DFT results

U2YK3Se6 in C2/m; r2SCAN+rVV10; electron mass parallel to the b-axis: 0.44 m_0; effective electron mass at 2° to the a direction: 0.50 m_0; electron effective mass in a direction tilted 2 degrees from the perpendicular to the ab plane: 0.73 m_0
BaBe2(AsO4)2 in P-3m1; r2SCAN; cell volume per atom: 14.0 Å³ per atom
Sr8Bi5Sb in I-4; r2SCAN+rVV10; formation energy: -1.12 eV per atom
SrMn2P2 in P-3m1; HISS (remark: doubtful: it relaxed to a cell whose proportions differ from the given one's by over 8%); largest atomic spin magnetic moment: 4.592 μB
Al3AsSb2 in Imm2; r2SCAN; lowest ω_opt(Γ) (< 0 if imaginary): 71.54 cm-1; average κL at 300 K: 43.90 W/m-K; directionally averaged lattice thermal conductivity at 300 K without isotope scattering: 45.24 W/m-K
barium molybdate (BaMoO4) in P21/m, v_O center, 2e (0.8, 0.25, 0.79); DD-RSH-CAM (remark: further charges may be stable); (2+/+) thermodynamic transition level above the valence band edge: 4.58 eV; (2+/+) thermodynamic transition level below the conduction band edge: 2.98 eV; (+/0) thermodynamic transition level above the valence band edge: 6.19 eV; donor ionization energy (+/0): 1.38 eV
TiZn2 in Fd-3m; r2SCAN; principal EFG component Vzz at the Ti site: 0.00 ×10²¹ V/m²; principal EFG component Vzz at the Zn site: 1.87 ×10²¹ V/m²; zinc electric field gradient (EFG) asymmetry parameter: 0.00; Zn NQCC (absolute value): 5.53 MHz; frequency of the uppermost Zn NQR line: 1.66 MHz
Sn2TiCuS5 in Cmc21; r2SCAN+rVV10; stiffness coefficient c11: 123 GPa; stiffness coefficient c13: 25.8 GPa; stiffness coefficient c23: 17.5 GPa; stiffness coefficient c33: 66.8 GPa
Ca3Mg4Zn4 in Immm; r2SCAN; wavelength of the dip in R(λ): 690 nm; dip reflectivity R_dip: 68 %
Pt2ErSi2 in P4/nmm, v_Si^{×} center, Wyckoff position 2b (0.75, 0.25, 0.5), in the Si-rich limit; r2SCAN; E_f (unrelaxed): 1.32 eV; change in the non-4f part of the net moment: 0.0 μB
SnZnTi6 in Pm-3; r2SCAN; maximum integrated spin magnetization within an atomic sphere: 0.55 μB
CrK2H2F8 in P21/c; r2SCAN+U and HSE06; optical dielectric constant: 2.01; ε_ionic: 3.00; optical index n: 1.42; Δn: 0.039; normal-incidence reflectivity from ε∞: 0.030; electronic polarizability αe: 10.6 Å³ per formula unit
Zn2Sr2O2SeS in P3m1, T = 300 K; r2SCAN; lattice thermal conductivity along the a axis within a single 100 nm grain: 3.8 W/m-K; κL ∥ b (within one 100 nm grain): 3.8 W/m-K; intragranular κ_lat along the c axis (grain size 100 nm): 1.9 W/m-K
ErPmLi2Se4 in P2/m; r2SCAN; formation energy: -1.94 eV per atom
half-Heusler PdErSb, CB electrons; HSE06; absolute Seebeck coefficient S(T = 300 K) at doping level N = 1e+18 cm⁻³: -581 μV/K; absolute Seebeck coefficient S(T = 300 K) at doping level N = 1e+19 cm⁻³: -383 μV/K; absolute Seebeck coefficient S(T = 300 K) at doping level N = 1e+20 cm⁻³: -190 μV/K; absolute Seebeck coefficient S(T = 300 K) at doping level N = 1e+21 cm⁻³: -46 μV/K
BiLi2TlCl6 in R-3; HSE06; lattice parameter a: 6.660 angstrom; unit-cell edge length c: 23.23 angstrom; density: 3.573 g/cc; average nearest-neighbor distance: 2.638 angstrom; min. Tl–1NN distance: 3.262 angstrom; longest Tl–X distance (X = first-shell neighbor): 3.262 angstrom
Zr2Sc in Cmcm; r2SCAN with the coupling to phonons; r2SCAN electronic specific heat coefficient γ, including any spin-orbit correction: 8.08 mJ/(mol K²)
ZrMo2/AlP (001) Schottky contact; r2SCAN with HSE06 band edges (remark: this method failed its lab check); n-type barrier height: 0.49 eV; p-type barrier height: 1.77 eV
HgZnS2 in P-4m2, S vacancy, in the growth that favours it most; r2SCAN with HSE06 band edges (remark: further charges may be stable); formation energy ΔEf with the Fermi level at the center of the bandgap: 1.13 eV
ordered Sr0.75Ca0.25Se in P4/mmm; r2SCAN+rVV10; average Bader volume of Sr: 19.1 Å^3; average Bader volume of Ca: 14.8 Å^3; average Bader volume of Se: 40.6 Å^3
Mn3Cu2As3 in I4/mmm; r2SCAN; bulk modulus: 83 GPa
BiMgSr2Sb in Cmc21; r2SCAN and r2SCAN+rVV10 (remark: signs depend on the cell's orientation); lattice contribution to the linear electro-optic coefficient r23: 0.89 pm/V; lattice contribution to the linear electro-optic coefficient r42: 0.32 pm/V; lattice contribution to the linear electro-optic coefficient r51: -0.09 pm/V; lattice contribution to the linear electro-optic coefficient r33: -1.24 pm/V; lattice contribution to the linear electro-optic coefficient r13: 0.44 pm/V
InV4Se8 in F-43m; HSE06; calculated direct band gap: 1.19 eV
YScO3 in P63cm, Mg on Y's site, site 4b at 1/3 2/3 0.04; HSE06 (remark: further charges may be stable); (+/-) thermodynamic transition level above the valence band edge: 0.97 eV; (+/-) thermodynamic transition level below the conduction band edge: 3.90 eV